Q: What does HSE give for Hᵢ–Mg_Hf in polar orthorhombic hafnia in Pca2₁ (remark: the host may rearrange around Mg_Hf–H_i(+2); a lower state of Mg_Hf–H_i(+2) may be missing)?
A: The spin magnetic moment in the +2 charge state is 1 Bohr magnetons.

Q: What does HSE give for Ti on Zr's site next to interstitial O in monoclinic ZrO2 in P21/c (remark: the host may rearrange around Ti_Zr–O_i(-3))?
A: The spin magnetic moment in the -3 charge state is 1 Bohr magnetons.

Q: What does HSE give for Al on Sc's site next to Mg on Sc's site in cubic Sc2O3 in Ia-3 (remark: the host may rearrange around Al_Sc–Mg_Sc(+2); another spin is within 0.1 eV)?
A: The spin magnetic moment in the +2 charge state is 3 Bohr magnetons.

Task: estimate the HSE result for Naᵢ–C_Si in alpha-quartz silica in P3₂21 (remark: the host may rearrange around C_Si–Na_i(-2); some electrons of C_Si–Na_i(-2) may be the host's own; C_Si–Na_i can rearrange into a lower defect).
Answer: spin magnetic moment in the -2 charge state 1 Bohr magnetons

Q: What does HSE give for Va_Ca–O_F in α-calcium fluoride (remark: O_F–v_Ca(-3) may not be converged; O_F–v_Ca can rearrange into a lower defect)?
A: The spin magnetic moment in the -3 charge state is 0 Bohr magnetons.

Q: What does HSE give for Hᵢ–Sb_Si in zincblende Si₀.₅Ge₀.₅ in F4̄3m (alloy in an ordered configuration) (remark: Sb_Si–H_i can rearrange into a lower defect)?
A: The spin magnetic moment in the +2 charge state is 0 Bohr magnetons.

Task: estimate the HSE result for As on Ga's site next to Si on Ga's site in zinc-blende GaAs in F-43m.
Answer: spin magnetic moment in the +3 charge state 0 Bohr magnetons, spin magnetic moment in the +2 charge state 1 Bohr magnetons and spin magnetic moment in the +1 charge state 0 Bohr magnetons

Task: estimate the HSE result for the point defect Va_Si in diamond cubic silicon in Fd3̄m (remark: another spin is within 0.1 eV).
Answer: spin magnetic moment in the 0 charge state 0 Bohr magnetons and spin magnetic moment in the -1 charge state 3 Bohr magnetons

Q: What does HSE give for La_Al–Ca_Al in alpha-aluminum oxide (remark: the host may rearrange around Ca_Al–La_Al(+1); another spin is within 0.1 eV)?
A: The spin magnetic moment in the +1 charge state is 2 Bohr magnetons.

Q: What does HSE give for Fᵢ–Cᵢ in 4H-silicon carbide (remark: another spin is within 0.1 eV)?
A: The spin magnetic moment in the -1 charge state is 0 Bohr magnetons.

Task: estimate the HSE result for N on O's site next to N on O's site in α-quartz GeO2 in P3121 (remark: the host may rearrange around N_O–N_O(+2)).
Answer: spin magnetic moment in the +2 charge state 0 Bohr magnetons

Task: estimate the HSE result for N on Ge's site in diamond-cubic Ge in Fd-3m.
Answer: spin magnetic moment in the +1 charge state 0 Bohr magnetons, spin magnetic moment in the 0 charge state 1 Bohr magnetons and spin magnetic moment in the -1 charge state 0 Bohr magnetons

Q: What does HSE give for P on C's site next to Sn on C's site in C in Fd-3m?
A: The spin magnetic moment in the +1 charge state is 0 Bohr magnetons.

Q: What does HSE give for Al on Y's site next to Ge on Y's site in cubic Y2O3 in Ia-3 (remark: the host may rearrange around Al_Y–Ge_Y(+3))?
A: The spin magnetic moment in the +3 charge state is 2 Bohr magnetons.

Q: What does HSE give for Na on Cd's site next to interstitial H in zinc-blende CdTe in F-43m?
A: The spin magnetic moment in the 0 charge state is 0 Bohr magnetons.